DFT results

| formula | space group | case | theory | work function [eV] |
|---|---|---|---|---|
| (100) intermetallic W₃Mo surface | No. 139 | film 11.1 angstroms in thickness | r2SCAN | 4.7 |
| (101̄0) intermetallic BaAg₂ surface | No. 191 | Ag-terminated, with Ba beneath | r2SCAN | 3.8 |
| (211) intermetallic Zr₂Ir surface | No. 140 | Ir-terminated, with Zr beneath | r2SCAN | 3.9 |
| scandium aluminum germanide Sc₃Al₈Ge | No. 12 | (401) slab | r2SCAN | 4.3 |
| (101) intermetallic SrPd₂Al₉ surface | No. 141 | terminated by half a plane of Pd, with 2 Al beneath | r2SCAN | 3.9 |
| ScFe2 | Fd-3m | (111) surface, ending in Sc over 3 Fe | r2SCAN | 2.6 |
| cesium gold bromide Cs₂Au₃Br | No. 164 | (101̄2) slab | r2SCAN+rVV10 | 2.8 |
| Y2PdGe | P21/m | (110) surface, 10.0 Å film | MGGAC | 4.3 |